Simulation summary

| Crystal | Space group | Functional | Magnetic moment [μB per formula unit] |
|---|---|---|---|
| Sr24Ti7SnO40 | I-4m2, tetragonal | r2SCANh | 0.00 |
| Ra2BiInO5 | Cc, monoclinic | r2SCAN | 0.00 |